When Zn2Pd2Sr in I4/mmm, #139 is calculated with r2SCAN+rVV10, the B_0 is 79 GPa.